Computed values

We ran hybrid DFT (HSE06) on trigonal MgPt₂Si₂Sr (P3̄m1) (remark: doubtful: it includes the strain energy of another functional's geometry) and found that its ΔHf is -0.91 eV atom⁻¹. When LaCF (C2/m) is calculated with DFT (r2SCAN), the ΔHf is -2.22 eV atom⁻¹.